Simulation summary

Mn5CoPd3Pt (P4mm) was studied in MACE-MPA-0 (machine-learned potential), where its incompressibility equals 158 GPa. AlLaSn (P-6m2) was studied in r2SCAN meta-GGA, where its L* (CIELAB colour) equals 73, its a* value equals 3, its CIELAB yellow-blue coordinate b* equals 2 and its CIELAB chroma equals 4. Within r2SCAN meta-GGA, GaLaPt (P-6m2) is found to have a calculated band gap in the presence of spin-orbit coupling of 0.00 eV. Within r2SCAN+rVV10 with HSE06 band edges, Cr replacing Mo in 2H-MoS2 is found to have an acceptor ionization energy (0/1-) of 1.10 eV and an acceptor level (0/1-) below E_c of 0.38 eV.